According to r²SCAN, MoNi2Si2 in Pbcm has a formation energy of -0.5 eV/atom.
At the LDA level, BaCdAgGe2 in I-4m2 shows a density of states within about 0.2 eV of the Fermi level of 0.279 states/eV per atom.
At the PBEsol level, the (100) surface of CeIr2Sn2 in P4/nmm (4.4 Å film) shows a net magnetic moment of 0.0 μB/atom.
According to r2SCAN+rVV10, P6₃/mmc Cr₂AlC(0001) grown on P4₂/mnm TaO₂(100) has a work of separation of 2.86 J/m², a shortest distance across of 1.96 Å and a contact potential of 0.35 eV.